First-principles data

When fluorite neptunium(IV) oxide is calculated with PBEsol+U, the net moment m per formula unit is 3.0 Bohr magnetons.
We ran DFT (r2SCAN) on Ta8SeS in Cm and found that its net moment m per formula unit is 0.00 Bohr magnetons.
When La2ScRuO6 in P4/mmm is calculated with DFT (PBEsol) (remark: another spin order may be lower), the net moment m per formula unit is 0.69 Bohr magnetons.
When Tl3AsO4 (thallium(I) arsenate) in P6_3 is calculated with DFT (r2SCAN), the net moment m per formula unit is 0.00 Bohr magnetons.
We ran r2SCAN+rVV10 on Y4MnS7 in Cm and found that its net moment m per formula unit is 0.00 Bohr magnetons.
When cadmium tin phosphide chalcopyrite is calculated with r2SCAN+rVV10, the net moment m per formula unit is 0.00 Bohr magnetons.
We ran DFT (r2SCAN) on K2AgCuO4 in Immm and found that its net moment m per formula unit is 0.00 Bohr magnetons.
When PbI2 (lead diiodide) in P4/nmm is calculated with r2SCAN+rVV10, the net moment m per formula unit is 0.00 Bohr magnetons.
We ran DFT (r2SCAN) on Zr2Ta4Ni6Al in R-3m and found that its net moment m per formula unit is 0.00 Bohr magnetons.
When Ca2MnPCl3 in P3m1 is calculated with r2SCAN+rVV10, the net moment m per formula unit is 0.00 Bohr magnetons.
When RuVSbO6 in P4_2nm is calculated with DFT (r2SCAN), the net moment m per formula unit is 0.00 Bohr magnetons.
We ran DFT (PBE) on Fe6Al2C in P4/mmm and found that its net moment m per formula unit is 10.11 Bohr magnetons.